YMn2GeN (space group Cmcm) by r2SCAN → relative change in magnetic moment per unit volumetric strain, (dM/M)/(dV/V) 1.06, bulk modulus under hydrostatic loading 101 GPa
(Cl2)(AsF6) (space group C2/m) by r2SCAN+rVV10 shifted to the HSE06 gap → calculated offset of the absorption onset above the band gap 0.07 eV, photon energy hν at the 10 per micron onset of direct absorption 2.18 eV, optical absorption coefficient for vertical transitions at a wavelength of 589 nm 2.9 per μm, maximum theoretical PV efficiency for a 0.5-micrometer-thick absorber (direct absorption only) 19.1 %
Y2AuSi3 (space group Fmmm, orthorhombic) by r2SCAN → resistivity–mean free path product along the worst axis 30.2 ×10⁻¹⁶ Ω m²
Tb2Ti2O5S2 (space group I4/mmm, tetragonal), zirconium replacing terbium by HSE06 (remark: 4f levels left out) → charge-state transition level (+/0) referenced to the VBM 1.89 eV, charge-state transition level (+/0) under the CBM 0.00 eV
KTi(SO4)2·H2O (space group P2_1/m, monoclinic) by r2SCAN+U → elastic shear modulus 24.3 GPa, Young modulus 60.5 GPa, Poisson's ratio ν 0.25, theoretical density 2.74 g/cm3, bulk modulus under hydrostatic loading 34.6 GPa, universal anisotropy factor A_U 1.2
SrMg30ZnO32 (space group P4/mmm, tetragonal) by r2SCAN → hole effective mass along c 0.63 mₑ
single-layer ZrS3 on a HfN(100) electrode by r2SCAN+rVV10 (remark: the sheet didn't stay whole) → W_ad (unrelaxed) 4.63 J/m², interlayer distance 2.52 Å, work function Φ of the contact 2.31 eV, vacuum-level shift ΔE_vac upon sheet adsorption 2.49 eV
ThOs4B4 (space group P4_2/n, tetragonal) by r2SCAN → bulk modulus B 288 GPa